| compound | space group | functional | remark | result |
|---|---|---|---|---|
| Ba2CdF6 | P-3m1 | WC | - | cell volume V (Z = 1) 141.1 Å³ |
| GaSi2Te | P-3m1 | GGA-PBE | - | cell volume V (8 atoms) 215.7 Å³ |
| SrZrPt2 | P4/mmm | GGA-PBEsol | - | cell volume V 84.87 Å³; number of atoms in the cell 4; volume per atom 21.22 Å³ |
| Nb12RuSn3 | Pmmm | r²SCAN | - | cell volume V (16 atoms) 291.4 Å³ |
| YCrMoN4 | P4122 | r²SCAN | - | cell volume V (Z = 4) 338.0 Å³ |
| Cd2CuC10N4O8H14Cl4 | P-1 | r²SCAN+rVV10 | - | cell volume V (Z = 1) 510.4 Å³ |
| magnesium metastannate (MgSnO3) | R3c | HSE | - | cell volume V (hexagonal axes) 332.1 Å³; number of atoms in the cell 30 |
| ordered Mg0.1Cd0.1Zn0.8O | Cmmm | GGA-PBEsol | doubtful: it relaxed to a cell whose proportions differ from the given one's by over 8% | cell volume V 404.8 Å³; number of atoms in the cell 40 |
| MoAlN2 | I41/amd | r²SCAN+rVV10 | - | cell volume V 148.3 Å³; number of formula units Z 4 |
| V4In2BO | P-3m1 | r²SCAN | - | cell volume V 111.0 Å³; number of atoms in the cell 8; volume per atom 13.88 Å³ |
| titanium oxybromide (TiOBr) | Pmmn | r²SCAN | - | cell volume V (6 atoms) 116.3 Å³ |
| ordered Sn0.125Si0.375Ge0.5 | P3m1 | r²SCAN | - | cell volume V 184.8 Å³; number of atoms in the cell 8 |